Task: estimate the MS-PBEl result for Al$_{3}$Co$_{2}$Mo (space group P4/mmm, tetragonal).
Answer: volume of the unit cell (Z = 1) 75.78 Å³

Q: What does r²SCAN give for Ir$_{3}$ScSi$_{7}$ (space group R$\bar{3}$c, rhombohedral)?
A: The volume of the unit cell (hexagonal axes) is 975.5 Å³ and the number of formula units Z is 6.

Task: estimate the r2SCAN+D3(BJ) result for HfS$_{2}$Se$_{2}$Te$_{2}$Zr$_{2}$ (space group Cm, monoclinic).
Answer: volume of the unit cell 484.8 Å³ and number of atoms in the cell 18

Q: What does MACE-MPA-0 (machine-learned potential) give for BaK$_{2}$O$_{4}$Pt (space group I$\bar{4}$m2, tetragonal)?
A: The volume of the unit cell (16 atoms) is 294.6 Å³.

Q: What does PET-OMAD-S (machine-learned potential) give for HfNb2N3 (space group P-3m1)?
A: The volume of the unit cell (6 atoms) is 64.53 Å³.

Task: estimate the GGA-PBEsol result for N$_{2}$Ti$_{3}$Zr (space group Imma, orthorhombic).
Answer: volume of the unit cell 311.3 Å³ and number of formula units Z 4

Task: estimate the r²SCAN result for BaSr12Ag6 (space group Im-3).
Answer: volume of the unit cell (Z = 2) 1596 Å³ and volume per atom 41.99 Å³

Q: What does GGA-PBEsol give for BLa$_{2}$ (space group R$\bar{3}$m, rhombohedral)?
A: The volume of the unit cell (hexagonal axes) is 250.0 Å³ and the number of formula units Z is 3.

Q: What does GGA-PBEsol give for PtNi2CuGa4 (space group P4mm)?
A: The volume of the unit cell (Z = 1) is 103.4 Å³.

Q: What does PET-OMat-S (machine-learned potential) give for Mg3Cu3As4 (space group P-43m)?
A: The volume of the unit cell (10 atoms) is 202.7 Å³ and the volume per atom is 20.27 Å³.

Task: estimate the PBE+D3(BJ) result for MoPBr (space group P-6m2).
Answer: volume of the unit cell (6 atoms) 107.1 Å³ and volume per atom 17.85 Å³

Q: What does r²SCAN give for Ir6Pt2B8IBr2 (space group P-1)?
A: The volume of the unit cell (Z = 2) is 736.4 Å³.

Q: What does HSE give for PtRhTa (space group P6$_{3}$/mmc, hexagonal)?
A: The volume of the unit cell is 92.46 Å³ and the number of atoms in the cell is 6.

Task: estimate the r²SCAN result for CVZn (space group P2/m, monoclinic).
Answer: volume of the unit cell 842.4 Å³ and number of atoms in the cell 78

Q: What does r²SCAN give for La2Ni3RhSb4 (space group P-4m2)?
A: The volume of the unit cell is 206.6 Å³ and the number of formula units Z is 1.

Task: estimate the r²SCAN result for YRu2Si2 (space group I4/mmm).
Answer: volume of the unit cell (10 atoms) 165.5 Å³ and volume per atom 16.55 Å³

Task: estimate the PET-OMAD-S+D3(BJ) (machine-learned potential) result for Al$_{4}$AsGa$_{2}$PSb$_{4}$ (space group P3m1, trigonal).
Answer: volume of the unit cell 305.1 Å³, number of formula units Z 1 and volume per atom 25.43 Å³

Q: What does MACE-MPA-0 (machine-learned potential) give for MnNiSe2 (space group R-3m)?
A: The volume of the unit cell (hexagonal axes, Z = 3) is 213.3 Å³.

Task: estimate the HSE06+D3 result for As4S5 (space group P21/m).
Answer: volume of the unit cell (Z = 2) 426.2 Å³

Task: estimate the HSE result for FrYO2 (space group P63/mmc).
Answer: volume of the unit cell 152.7 Å³ and number of formula units Z 2

Task: estimate the MACE-MPA-0 (machine-learned potential) result for Bi$_{3}$CaFe$_{3}$O$_{12}$Ti (space group R3, rhombohedral).
Answer: volume of the unit cell (hexagonal axes, 60 atoms) 768.1 Å³ and volume per atom 12.80 Å³

Q: What does r2SCAN+D3(BJ) give for C$_{3}$H$_{9}$ClSi (space group P2$_{1}$/m, monoclinic) (remark: doubtful: two programs disagree under rVV10)?
A: The volume of the unit cell (28 atoms) is 303.6 Å³.

Task: estimate the GFN1-xTB (tight binding) result for CSi (space group P3m1, trigonal).
Answer: volume of the unit cell (Z = 3) 70.92 Å³ and volume per atom 11.82 Å³

Q: What does r²SCAN give for Y3Ru2Zn (space group P4/mmm)?
A: The volume of the unit cell (Z = 1) is 124.0 Å³.

Q: What does GGA-PBEsol give for Ti3Nb2Ru5 (space group P2/m)?
A: The volume of the unit cell is 146.3 Å³ and the number of formula units Z is 1.

Task: estimate the HSE06+D3 result for Cu$_{2}$S$_{3}$Zr (space group P2$_{1}$/m, monoclinic).
Answer: volume of the unit cell 231.2 Å³ and number of formula units Z 2

Q: What does r²SCAN give for hexagonal-diamond Ge?
A: The volume of the unit cell is 91.21 Å³ and the number of atoms in the cell is 4.

Task: estimate the PET-OMat-S (machine-learned potential) result for Ca$_{2}$S$_{3}$Y (space group P$\bar{3}$m1, trigonal).
Answer: volume of the unit cell (Z = 1) 134.3 Å³

Task: estimate the r2SCAN+rVV10 result for InPdSb (space group P4$_{2}$/mmc, tetragonal).
Answer: volume of the unit cell 134.5 Å³, number of atoms in the cell 6 and volume per atom 22.42 Å³

Task: estimate the r²SCAN result for As$_{2}$MgSi (space group P3m1, trigonal).
Answer: volume of the unit cell 95.92 Å³ and number of atoms in the cell 4

Q: What does GGA-PBE give for elpasolite BiBr$_{6}$Cs$_{2}$Na?
A: The volume of the unit cell (40 atoms) is 1580 Å³ and the volume per atom is 39.50 Å³.

Task: estimate the PET-OMat-S (machine-learned potential) result for Cl$_{3}$CsSc (space group P6$_{3}$/mmc, hexagonal).
Answer: volume of the unit cell 309.0 Å³, number of atoms in the cell 10 and volume per atom 30.90 Å³